DFT results

r2SCAN+rVV10 predicts that the (10-1) surface of Au3F8 in P21/c (ending in F over AuF2) has an outer atoms move out from slab middle (F) of -0.05 Å.
r²SCAN predicts that Hf$_3$Cu$_4$SiGe in P$\bar{6}$, hexagonal has a density of states within about 0.2 eV of the Fermi level of 0.305 states/eV per atom.